Compound	Symmetry	Method	Result
HfTe2	P-3m1, No. 164	PET-OMAD-S (machine-learned potential)	volume of the conventional unit cell (3 atoms) 86.94 Å³
Pd3PbSn5	P4/nmm, No. 129	DFT (r2SCAN)	volume of the conventional unit cell (Z = 2) 419.9 Å³
HfZrO4	P21	DFT (r2SCAN)	volume of the conventional unit cell 134.8 Å³; number of atoms in the cell 12
BaSrNb4O12	P4/mmm, No. 123	DFT (r2SCAN)	volume of the conventional unit cell (18 atoms) 251.3 Å³; volume per atom 13.96 Å³